Simulation summary

1. RbK3Na2Sb2 (space group #156): DFT (PBEsol) elastic constant C13 6.80 GPa, elastic constant C33 25.45 GPa, elastic constant C44 7.88 GPa, Poisson's ratio (Hill average) 0.234, longitudinal speed of sound in a polycrystal 3.179 km/s, transverse speed of sound in a polycrystal 1.872 km/s